Computed values

When tetragonal Cd12Ge17B8O58 (P-4, tetragonal) is calculated with PBE+D3, the cell volume is 1074 Å³ and the number of atoms in the cell is 95.
We ran DFT-r2SCAN on tetragonal Ce2VCdAs2O2 (P-4m2, tetragonal) and found that its cell volume (Z = 1) is 152.9 Å³.
When monoclinic Cd3Zn2Se3S2 (Cm, monoclinic) is calculated with PET-OMat-S (machine-learned potential), the cell volume (20 atoms) is 513.7 Å³.
We ran DFT-PBEsol on monoclinic InAl3P3As (Pm, monoclinic) and found that its cell volume (8 atoms) is 177.2 Å³.
When trigonal Sn2TeS6 (P-31m, trigonal) is calculated with HSE06+D3(BJ), the cell volume (Z = 1) is 201.1 Å³.
When tetragonal Sr2BiTaO6 (P4/mmm, tetragonal) is calculated with DFT-r2SCAN, the cell volume (Z = 1) is 152.8 Å³ and the volume per atom is 15.29 Å³.
We ran DFT-r2SCAN on Pd3PtAg4 (Immm) and found that its cell volume (16 atoms) is 257.8 Å³.
We ran DFT-r2SCAN on In4GaAlP2As4 (P1) and found that its cell volume is 306.0 Å³ and its number of atoms in the cell is 12.
When PdTl2Br6 (Fm-3m) is calculated with BLYP, the cell volume is 1258 Å³ and the number of atoms in the cell is 36.
When kesterite Cu2CdSnSe4 (I-4) is calculated with PET-MAD-S 1.6 (machine-learned potential), the cell volume is 393.5 Å³ and the number of formula units Z is 2.
We ran DFT-HSE06 on orthorhombic ZrCrP (Pnma, orthorhombic) and found that its cell volume (Z = 4) is 187.0 Å³ and its volume per atom is 15.59 Å³.
When triclinic Cu2IrO5 (P1, triclinic) is calculated with DFT-r2SCAN, the cell volume (80 atoms) is 820.8 Å³.
When β-FeB (Pnma) is calculated with DFT-r2SCAN, the cell volume is 65.04 Å³ and the number of formula units Z is 4.
We ran MACE-MPA-0+D3(BJ) (machine-learned potential) on tetragonal MgAl2HfO6 (P4/mmm, tetragonal) and found that its cell volume (10 atoms) is 95.21 Å³.
We ran DFT-PBEsol on orthorhombic TiVMo (Imma, orthorhombic) and found that its cell volume is 185.8 Å³ and its number of formula units Z is 4.
We ran DFT-r2SCAN on rhombohedral ScInN2 (R-3m, rhombohedral) and found that its cell volume (hexagonal axes) is 144.9 Å³ and its number of formula units Z is 3.
We ran DFT (LDA) on tetragonal Tl2Na2PBr (P4mm, tetragonal) and found that its cell volume is 156.6 Å³ and its number of formula units Z is 1.
We ran DFT-PBEsol on monoclinic Cd3Hg3TeS3Se2 (Cm, monoclinic) and found that its cell volume (Z = 2) is 661.2 Å³.
When Ti3TaRu2 (P4/mmm) is calculated with SevenNet-l3i5 (machine-learned potential), the cell volume (Z = 1) is 93.97 Å³ and the volume per atom is 15.66 Å³.
When orthorhombic YHfNO2 (I2_12_12_1, orthorhombic) is calculated with DFT-HSE06, the cell volume is 258.1 Å³ and the number of atoms in the cell is 20.
We ran PBE+D3(BJ) on tetragonal CuSn2ZnO4 (I4mm, tetragonal) and found that its cell volume (16 atoms) is 258.5 Å³.
When YScN2 (R3m) is calculated with PET-MAD-S 1.6 (machine-learned potential), the cell volume (hexagonal axes) is 623.3 Å³ and the number of atoms in the cell is 48.
We ran vdW-DF2 on orthorhombic Cs2HgSn3Se8 (P2_12_12_1, orthorhombic) and found that its cell volume is 2131 Å³ and its number of atoms in the cell is 56.
We ran r2SCAN+U on rhombohedral SrFe4V2O12 (R-3, rhombohedral) and found that its cell volume (hexagonal axes, 57 atoms) is 664.6 Å³.
We ran DFT-PBEsol on tetragonal Fe2Ir2Mn2AlGa (P-4m2, tetragonal) and found that its cell volume (8 atoms) is 102.8 Å³.
We ran DFT-r2SCAN on ScPtAu8 (P4/m) and found that its cell volume is 173.7 Å³ and its number of formula units Z is 1.
When monoclinic VCrP8 (C2, monoclinic) is calculated with DFT-PBEsol, the cell volume is 297.6 Å³, the number of atoms in the cell is 20 and the volume per atom is 14.88 Å³.
We ran DFT-PBEsol on orthorhombic Mo2Co5Pt (Amm2, orthorhombic) and found that its cell volume is 188.9 Å³ and its number of atoms in the cell is 16.
We ran DFT-r2SCAN on orthorhombic VRuIrPt (Pmmm, orthorhombic) and found that its cell volume (4 atoms) is 55.52 Å³.
We ran rSCAN on tetragonal Pb2HfTiO6 (P4/mmm, tetragonal) and found that its cell volume (10 atoms) is 130.0 Å³.
When scheelite-type calcium tungstate is calculated with DFT-r2SCAN, the cell volume (Z = 4) is 314.1 Å³.
We ran DFT-PBEsol on hexagonal Ti3Co3Ge2Si (P-6, hexagonal) and found that its cell volume (9 atoms) is 117.8 Å³ and its volume per atom is 13.09 Å³.